First-principles data

| compound | symmetry | case | method | remark | result |
|---|---|---|---|---|---|
| alpha-ZnP₂O₆ | - | Li_Zn | r2SCAN with HSE06 band edges | further charges may be stable | (1-/0) charge transition level above the VBM 1.70 eV; (1-/0) charge transition level below the CBM 5.38 eV |
| alpha-Al2O3 | R-3c | W on Al's site | DD-RSH-CAM | - | (1-/0) charge transition level above the VBM 8.56 eV; (1-/0) charge transition level below the CBM 1.50 eV |
| Li5TlO4 | P42/nmc | Li vacancy, site 4d at 0.25 0.25 0.15 | HSE06 | - | (1+/2+) charge transition level above the VBM 0.55 eV; (1+/2+) charge transition level below the CBM 2.75 eV; (1-/1+) charge transition level above the VBM 0.82 eV; (1-/1+) charge transition level below the CBM 2.48 eV |
| Sb2SeS2 | R-3m | S vacancy | HSE06 | further charges may be stable | (1+/2+) charge transition level above the VBM 0.88 eV; (1+/2+) charge transition level below the CBM 0.00 eV; (0/1+) charge transition level above the VBM 0.88 eV; (0/1+) charge transition level below the CBM 0.00 eV |